- Mn2VGe (Fm-3m): r²SCAN cell volume V 223.0 Å³, number of atoms in the cell 16, volume per atom 13.94 Å³
- Ti2VZn (P42/mmc): r²SCAN volume of the unit cell (8 atoms) 123.2 Å³